DFT results

ScCoSb in #186 by DFT (r2SCAN) → magnetic moment 0.00 μB per atom
anatase (titanium(IV) oxide), (Vac(Ti)–Vac(O)) defect complex by DFT (r2SCAN) → binding energy (energy cost of separating the pair) for Vac(O)^•• + Vac(Ti)′′′′ ⇌ (Vac(O)-Vac(Ti))′′ 1.50 eV
La5Pd2Ge in #140 by DFT (r2SCAN) → NN Pd–Pd separation 3.01 Å, NN La–Pd separation 3.10 Å, NN La–Ge separation 3.37 Å
ZrSnSe2 in R-3m by r2SCAN+rVV10 → reflection dip wavelength λ_dip 700 nm, R at the reflectance dip 41 %